According to r²SCAN, PtZn8 [I4/mmm, no. 139] has a unit-cell volume (18 atoms) of 252.8 Å³.
According to PET-OMat-S (machine-learned potential), orthorhombic TiNiSi [Pnma, no. 62] has a conventional cell volume (12 atoms) of 158.2 Å³ and a volume per atom of 13.18 Å³.
According to r2SCAN+U, In3CrF6 [R-3, no. 148] has a conventional cell volume (hexagonal axes) of 987.6 Å³ and a number of formula units Z of 6.
According to rigid-ion Morse (force field), NiAs-type barium oxide has a cell volume (Z = 2) of 83.54 Å³.
According to LDA, SnPbGe4 [Imm2] has a cell volume V of 323.8 Å³ and a number of formula units Z of 2.
According to r²SCAN, gallium tantalate [Imm2, no. 44] has a unit cell volume (48 atoms) of 523.3 Å³.
At the r2SCAN+rVV10 level, RbAlGe2O6 [P-31m] shows a unit-cell volume (10 atoms) of 141.3 Å³.
According to LDA, zinc-blende aluminum arsenide has a volume of the conventional unit cell of 179.9 Å³, a number of atoms in the cell of 8 and a volume per atom of 22.49 Å³.
According to r²SCAN, rock-salt germanium selenide [Fm-3m, no. 225] has a cell volume (Z = 4) of 177.4 Å³ and a volume per atom of 22.18 Å³.
At the PET-OMat-S (machine-learned potential) level, Al3InN4 [Pm-3m, no. 221] shows a unit cell volume (8 atoms) of 78.39 Å³.
At the r2SCANh level, AgIn(SeO4)2 [C2/m, no. 12] shows a unit cell volume (24 atoms) of 349.4 Å³.
At the r²SCAN level, ThPa2O7 [R-3m] shows a unit cell volume (hexagonal axes, 30 atoms) of 417.3 Å³ and a volume per atom of 13.91 Å³.